Compound; Symmetry; Functional; Plasma frequency [eV]; Rms Fermi velocity [×10⁵ m/s]; Resistivity times mean free path [×10⁻¹⁶ Ω m²]; Lowest plasma frequency [eV]; Highest plasma frequency [eV]; Resistivity times mean free path along best axis [×10⁻¹⁶ Ω m²]
Mg5Pd6Sn; Cmmm, no. 65; DFT (r2SCAN); 6.07; 7.82; 11.1; 5.34; 6.46; 10.2
BiGe3Sc8Te4; R-3m, no. 166; DFT (r2SCAN); 2.63; 5.64; 40.5; 2.54; 2.68; 39.6
BaIrMg2Zn; P4/mmm, no. 123; DFT (r2SCAN); 4.36; 6.03; 17.6; 4.26; 4.54; 15.8
CaGa4Rh; Pmma, no. 51; DFT (r2SCAN); 3.86; 6.97; 24.6; 3.23; 4.74; 17.1
CCr2Pd; R3m, no. 160; DFT (r2SCAN); 3.59; 3.20; 12.9; 3.08; 3.82; 11.4
BaPtSn; C2/m, no. 12; DFT (r2SCAN); 3.24; 5.09; 26.4; 1.97; 3.97; 17.5
CuMoRh2; I4/mmm, no. 139; DFT (r2SCAN); 5.35; 5.39; 9.81; 5.14; 5.75; 7.75
Ge2Mg2Ni3; Pmma, no. 51; DFT (r2SCAN); 3.39; 3.98; 18.0; 2.38; 3.96; 14.0
La2Pd3PtZn4; P-4m2, no. 115; DFT (r2SCAN); 4.25; 5.28; 15.2; 3.63; 4.53; 13.3
Au4In3Sn3; P3m1; DFT (r2SCAN); 5.47; 8.96; 15.7; 4.30; 5.98; 13.1
AsHfRh5; P4/mmm, no. 123; DFT (r2SCAN); 4.66; 4.48; 11.6; 4.40; 5.14; 9.48
Ni2ScY2; C2/m, no. 12; DFT (r2SCAN); 2.43; 2.52; 22.0; 1.72; 3.26; 12.9